First-principles data

| formula | space group | functional | average distance d_avg from As to the 7 nearest atoms [angstrom] | average distance d_avg from Sb to the 7 nearest atoms [angstrom] |
|---|---|---|---|---|
| MgZn2SbAs | C2/m | DFT (PBEsol) | 2.708 | 2.787 |